Within DFT-r2SCAN, Co₂TiHf₂Si₃ [Cmcm] (remark: the magnetic order is undecided) is found to have a total spin moment per formula unit of 0.00 μB.